DFT-r2SCAN run on Sr2CaSnSe4 in P2/m, monoclinic finished: unit cell volume = 232.1 Å³, number of atoms in the cell = 8, volume per atom = 29.02 Å³